Simulation summary

With HSEsol, we obtain for a two-dimensional (2D) nanosheet of FeCl₂ (ferrous chloride) a largest local magnetic moment (spin contribution) of 3.643 μB.